Calculated properties

DFT (r2SCAN) gives Ca4MgZnIn2 [R-3m] a principal component of the electric field gradient at the magnesium site of -0.13 ×10²¹ V/m², an asymmetry parameter η of the Mg EFG tensor of 0.00, a Mg quadrupolar coupling magnitude of 0.639 MHz, a frequency of the uppermost Mg NQR line of 0.192 MHz, a principal component of the electric field gradient at the zinc site of 0.72 ×10²¹ V/m² and an asymmetry parameter η of the Zn EFG tensor of 0.00.
DFT (r2SCAN) predicts that La6 O12 Ta1 [R-3] has a Drude plasma frequency of 0.68 eV, an rms Fermi velocity ⟨v_F²⟩^(1/2) of 0.67 ×10⁵ m/s, a bulk resistivity × electron mean free path of 77.5 ×10⁻¹⁶ Ω m², a smallest principal plasma frequency of 0.42 eV, a largest intraband plasma frequency of 0.78 eV and a ρλ along the most favorable axis of 60.5 ×10⁻¹⁶ Ω m².
DFT (r2SCAN) predicts that zinc metasilicate [Ibam] has a dimensionless Fröhlich coupling strength for electrons of 1.82, a polaron binding energy for electrons of 138 meV, a polaron effective mass m*<sub>p</sub> (electron) of 0.63 m₀ and a mean longitudinal optical phonon energy of 74 meV.
HSE06+BSE predicts that Pt2 S4 Se2 Sn1 [P3m1] has a median energy of optical excitations of 2.993 eV.